r2SCAN gives Mg3Hg4Se2Te5 (R3m) (-1.6% uniaxial strain along [0001]) an energy relative to the unstrained cell of 1.385 meV/atom and a uniaxial stress, positive in tension of -0.837 GPa.